## orthorhombic CoPtNi3Cu2Al7 (Amm2, no. 38)
DFT (LDA) results
remark: doubtful: it includes the strain energy of another functional's geometry
mixing enthalpy with respect to Amm2 Co2Ni3Cu2Al7 and Amm2 Pt2Ni3Cu2Al7: 5.559 meV/atom